When copper ruthenium sulfide (Cu2RuS3) in Pca2_1, orthorhombic is calculated with PET-MAD, harmonic, at constant volume, on a structure that the potential relaxed and DFT didn't, the harmonic heat capacity at 298 K by a learned potential is 133.8 J/(mol K).
When strontium calcium indium nitride (SrCa2In2N4) in P2_1/m, monoclinic is calculated with PET-OMat, harmonic, at constant volume, on a structure that the potential relaxed and DFT didn't, the harmonic heat capacity at 298 K by a learned potential is 192.6 J/(mol K).